Calculated properties

tungsten-tantalum-boron glass (58 at.% W, 15 at.% Ta and 27 at.% B); r2SCAN (remark: a learned potential made the glass; this method failed its lab check); κ_tot(300 K): 4.83 W/(m·K); electronic contribution to the thermal conductivity at 300 K: 4.27 W/(m·K); phonon contribution to the thermal conductivity at 300 K: 0.56 W/(m·K)
amorphous Ni50W33B17; r2SCAN (remark: a learned potential made the glass; this method failed its lab check); κ_tot(300 K): 5.29 W/(m·K); electronic contribution to the thermal conductivity at 300 K: 4.71 W/(m·K); phonon contribution to the thermal conductivity at 300 K: 0.58 W/(m·K)